rutile SnO2 (P42/mnm), +1.2% biaxial strain in the (110) plane
functional: DFT-r2SCAN
remark: without LO-TO splitting
highest zone-center phonon frequency: 744 cm-1
observed: unstrained SnO2 (rutile, P42/mnm): highest zone-centre phonon 782 cm⁻¹ (single crystal, B2g, Raman active)

TiMoCN (No. 25)
functional: MACE-MPA-0 (machine-learned potential)
remark: without LO-TO splitting
highest zone-center phonon frequency: 608 cm-1